DFT results

RbAlMo₂O₈ (space group C2/m, No. 12) by r²SCAN => net moment per formula unit 0.00 μB
Ca₂PbSnSi₂O₁₀ (space group P-1, No. 2) by B3LYP => net moment per formula unit 0.00 μB
rutile VO2 (space group P42/mnm) by PBEsol+SOC => net moment per formula unit 1.00 μB
K₄FeO₄ (space group P-1, No. 2) by r²SCAN+U => net moment per formula unit 0.00 μB
Ta₃Mo₂Os (space group P-3m1, No. 164) by r²SCAN => net moment per formula unit 0.00 μB
Y4Mg5In (space group C2/m) by r²SCAN => net moment per formula unit 0.24 μB
Zr₂ZnC (space group P6₃/mmc, No. 194) by PBEsol => net moment per formula unit 0.00 μB
L21 FeCo₂Ge by LDA => net moment per formula unit 4.80 μB
FeSiAsP (space group Pnma) by r²SCAN => net moment per formula unit 0.00 μB
RhGa3 (space group P42/mnm) by r²SCAN => net moment per formula unit 0.00 μB
Li₃BiCo₂O₆ (space group C2/m, No. 12) by r²SCAN => net moment per formula unit 0.00 μB
ZrNi₂Zn (space group P6₃/mmc, No. 194) by PBEsol => net moment per formula unit 0.00 μB